Simulation summary

compound & symmetry & method & result \\
\hline
Ba$_{3}$Nb$_{2}$O$_{8}$(0001) (R$\bar{3}$m)/InS(101) (Pnnm) heterostructure & - & r2SCAN+rVV10 with HSE06 band edges & ΔE$_{v}$ (Ba$_{3}$Nb$_{2}$O$_{8}$ relative to InS) -2.72 eV; ΔE$_{c}$ (Ba$_{3}$Nb$_{2}$O$_{8}$ relative to InS) 1.58 eV \\
AgCaO$_{6}$Se$_{2}$ & No. 15 & hybrid DFT (HSE06) & calculated E$_{g}$ (direct) 1.91 eV \\